Q: What does r2SCAN give for Au2NbTi3C2 (No. 156)?
A: The cell volume per atom is 14.1 Å³/atom.

Q: What does r2SCAN give for MoCrO3 (No. 161)?
A: The D_calc is 6.14 g/cm³, the ΔE vs. competing phases is 133 meV atom⁻¹ and the cohesive energy of the solid is 5.56 eV atom⁻¹.

Q: What does PBE give for Mn3B4 (Immm)?
A: The D_calc is 6.21 g/cm³, the ΔE vs. competing phases is 36 meV atom⁻¹, the cohesive energy of the solid is 5.65 eV atom⁻¹ and the DOS(EF) is 0.37 per eV per atom.
Experiment gives it a density of 5.983 g/cm³ (X-ray).

Q: What does r2SCAN, of the electrons alone, at long wavelengths give for WLa2O6 (No. 121)?
A: The refractive index is 1.938 and the linear birefringence is 0.011.

Task: estimate the r2SCAN with independent particles and HSE06's gap, at 589 nm result for LiKSi2O5 (No. 4) (gap: HSE06, wavelength: 589, thickness: 500).
Answer: refractive index n at 589 nm (below the direct band gap) 1.54 and birefringence Δn at 589 nm for a photon energy below the direct gap 0.016

Task: estimate the PBEsol result for Ga3Ta (No. 139) (biaxially strained by +1.2% in the (001) plane).
Answer: calculated band-gap energy 0.00 eV

Q: What does PBEsol, for the best-conducting or the mean polarisation give for In2MgLi (No. 139) (wavelength: 300, thickness: 10)?
A: The ħω_p of the lowest plasmon (most conductive polarisation or polarisation average) is 11.12 eV.

Q: What does r2SCAN+rVV10 give for OsTh (No. 221)?
A: The cell volume per atom is 22.4 Å³/atom.

Q: What does r2SCAN+rVV10 give for Sr(OH)2·2H2O (No. 8)?
A: The formation enthalpy is -1.47 eV atom⁻¹.

Task: estimate the r2SCAN+rVV10 result for bismuth(III) selenide (No. 15).
Answer: total magnetic moment per atom 0.00 μ_B/atom

Task: estimate the HSE06 result for ordered BSe0.5S0.5 (No. 166).
Answer: calculated Eg^dir 3.83 eV

Task: estimate the PBE result for BeRuSi (No. 107).
Answer: bulk modulus K 216 GPa

Q: What does r2SCAN+U give for Ga3Fe6Co3O16 (No. 6)?
A: The D_calc is 5.46 g/cm³ and the ΔE vs. competing phases is 28 meV atom⁻¹.

Q: What does r2SCAN+U give for RhCoCa3O6 (No. 15)?
A: The transport spin polarization for the optimal current direction is 0.0 %, the largest altermagnetic splitting between spin-up and spin-down bands is 0.00 eV, the avg. altermagnetic splitting ΔE_avg is 0.000 eV and the energy by which the lowest altermagnetic ordering is favored over its best non-AM competitor is -32.6 meV per magnetic atom.

Q: What does r2SCAN ΔSCF with a full core hole give for the H3C-Si-O-Si(O)-CH3 dimer structure?
A: The Si 2p XPS shift of the left-hand atom is 1.17 eV and the Si 2p chemical shift for the right-hand atom is 1.69 eV.

Task: estimate the r2SCAN result for AuNaRb (No. 62).
Answer: total magnetic moment per atom 0.00 μ_B/atom

Task: estimate the r2SCAN+rVV10 result for GeAsTe2I (P3m1).
Answer: total magnetic moment per atom 0.00 μ_B/atom

Task: estimate the r2SCAN result for Al2AgTi (No. 123).
Answer: lowest optical-branch frequency at the BZ center (negative for an imaginary mode) 96.74 cm^-1, ρab (phonon-limited, 300 K) 26.04 uOhm cm, ρc (phonon-limited, 300 K) 28.76 uOhm cm, dimensionless electron–phonon coupling λel-ph 0.471 and electron mean free path at room temperature 5.617 nm

Q: What does PBE give for hcp zirconium?
A: The density of states within about 0.2 eV of the Fermi energy is 1.000 states/eV per atom.

Q: What does r2SCAN give for TaRe2B6 (Cmcm)?
A: The D_calc is 12.08 g/cm³, the cohesive energy of the solid is 7.13 eV atom⁻¹ and the DOS(EF) is 0.24 per eV per atom.

Task: estimate the an optimally tuned hybrid result for calcium silicon nitride (No. 19).
Answer: calculated band-gap energy 5.94 eV
As measured, CaSiN2 (orthorhombic, Pbca) has an optical gap of 4.16 eV (approximate value, diffuse reflection spectrum).

Q: What does PBEsol on HSE06 bands+SOC give for AlInPAs (No. 156)?
A: The μh,ab (300 K) is 228.8 cm2/V·s, the hole mobility along the c axis at room temperature is 105.3 cm2/V·s, the μp (∥ strained plane, avg., 300 K) is 228.8 cm2/V·s and the 300 K hole mobility in the direction normal to the strained plane is 105.3 cm2/V·s.

Q: What does PET-OMAD-S (machine-learned potential) give for TaSiC2 (P-4m2)?
A: The lowest optical-branch frequency at the BZ center (negative for an imaginary mode) is 96.77 cm^-1.

Task: estimate the PBEsol+DMFT at 600 K, paramagnetic result for LiCo4O8 (F-43m) (double counting: following, kelvin: 600).
Answer: DMFT gap in the paramagnetic phase 0.0 eV, DMFT quasiparticle mass enhancement m*/mb 2.0, Sommerfeld constant per formula unit calculated within DMFT 100.2 mJ/(mol K²), largest long-lived local moment along one axis in paramagnetic DMFT 0.6 μB and largest equal-time local moment ⟨m_z²⟩^(1/2) from dynamical mean-field theory (DMFT) 1.47 μB